DFT results

| Formula | Symmetry | Method | Vibrational entropy at 50 K [J/(mol K)] | Vibrational entropy at 100 K [J/(mol K)] | Vibrational entropy at 200 K [J/(mol K)] | Vibrational entropy at 298 K [J/(mol K)] | Vibrational entropy at 600 K [J/(mol K)] | Vibrational entropy at 1000 K [J/(mol K)] |
|---|---|---|---|---|---|---|---|---|
| Li2CdI4 | I-4, tetragonal | r²SCAN+rVV10 | 82.6 | 157.5 | 256.2 | 320.6 | 438.9 | 527.8 |
| Mg(HSeO3)2 | P2_1/c, monoclinic | DFT (r2SCAN) | 18 | 56 | 131 | 194 | 336 | 458 |